Crystal; Symmetry; Theory; Remark; Result
Ti(SCN)2Cl2; P2/c; r2SCAN+D4; -; net moment 0.00 μB/formula unit
RbRuIO6; Imma; DFT (r2SCAN); -; total spin moment 0.00 μB/formula unit
LiHf4S7; R3m; r2SCAN+rVV10; -; magnetic moment 0.00 μB/formula unit
TaCo; Pm-3m; hybrid DFT (HSE06); not the ground state; magnetic moment per formula unit 1.94 μB
AuCuFe2O4; P-6m2; PBEsol+SOC; another spin order may be lower; total spin moment 8.42 μB/formula unit
CeCoSb2; P4/nmm; v2-sregTM; doubtful; total magnetic moment per formula unit 0.58 μB
Zn7Ga2; P-31m; DFT (r2SCAN); -; magnetic moment 0.00 μB/formula unit
PdHg2; Fm-3m; DFT (r2SCAN); -; magnetic moment 0.00 μB per formula unit
PbBiSbTe4; R3m; DFT (r2SCAN); -; net moment per formula unit 0.00 μB
TiSi2; Fm-3m; DFT-PBE; -; total spin moment 0.38 μB/formula unit
Pb2TiTcO6; C2/m; DFT (r2SCAN); -; net magnetic moment 0.00 μB/formula unit
Ba2SbCl; Fm-3m; r2SCAN+rVV10; -; net magnetic moment 0.00 μB/formula unit
Ti5Mo3; Pmm2; r2SCAN+rVV10; -; total spin moment 0.00 μB per formula unit
LiSrHg2F8; P-1; DFT (r2SCAN); -; magnetic moment per formula unit 1.00 μB
Bi4O7; P21; r2SCAN+rVV10; -; net magnetic moment 0.00 μB per formula unit
Cs4MoS4; P-43m; AM05; another spin order may be lower; net moment 2.00 μB/formula unit
GaSbSe; Pnma; r2SCAN+rVV10; -; total magnetic moment per formula unit 0.00 μB
Co5Ni3Cu2; Amm2; HISS; another spin order may be lower; net magnetic moment 12.0 μB per formula unit
Ba2SnMo2N4; P-1; DFT (r2SCAN); the magnetic order is undecided; total spin moment 0.06 μB per formula unit
Cs3Li2CuTe3; Cmme; r2SCAN+rVV10; -; net magnetic moment 0.00 μB per formula unit
Fe6GaGe2; P-62m; hybrid DFT (HSE06); another spin order may be lower; magnetic moment 17.09 μB per formula unit
RbAgCoF6; P4/nmm; r2SCAN+U; -; magnetic moment 0.00 μB per formula unit
ZrTi2Se4; C2/m; DFT (r2SCAN); -; total spin moment 1.8 μB/formula unit
Mn3Fe2Ge3; P63/mcm; rMS-RPBEl; -; magnetic moment 12.73 μB/formula unit